With DFT (PBEsol), we obtain for TaAu5 (C2/m) (at 3 GPa) a lowest optical-branch frequency at the BZ center (negative for an imaginary mode) of 47.00 cm^-1.